First-principles data

[PBEsol, from the optical spectrum] Hg₂CaLi₃ (P6/mmm), wavelength: 555, thickness: 10: Drude plasma frequency = 5.12 eV
[r²SCAN, from the optical spectrum] SnCu₄Zr (F4̄3m): Drude plasma frequency = 3.88 eV
[r²SCAN+rVV10, from the optical spectrum] TlCsPo₄ (P4/mmm): Drude plasma frequency = 6.56 eV
[r²SCAN+rVV10, from the optical spectrum] LuBr (R3̄m): Drude plasma frequency = 1.95 eV
[r²SCAN, from the optical spectrum] PdSn4 (Im-3m): Drude plasma frequency = 8.34 eV
[PBE, from the optical spectrum] ZnPdLu (P6̄2m), wavelength: 633, thickness: 10: Drude plasma frequency = 3.74 eV
[r²SCAN, from the optical spectrum] CdMgLi (Pnma): Drude plasma frequency = 6.16 eV
[r²SCAN, from the optical spectrum] Al₃Ga₂AuMg₃ (P6̄2m): Drude plasma frequency = 6.18 eV